Calculated properties

We ran r²SCAN on HfScSi (I4/mmm) and found that its unit cell volume is 226.4 Å³, its number of atoms in the cell is 12 and its volume per atom is 18.87 Å³. When Hf2In2MnS6 (C2/m) is calculated with PBEsol, the unit cell volume is 497.1 Å³, the number of formula units Z is 2 and the volume per atom is 22.60 Å³. When HgK2O2 (I4/mmm) is calculated with PBE, the unit cell volume is 217.3 Å³ and the number of atoms in the cell is 10. We ran SevenNet-l3i5+D3(BJ) (machine-learned potential) on Ag2BaS2SeSnTe (P1) and found that its unit cell volume (8 atoms) is 214.2 Å³.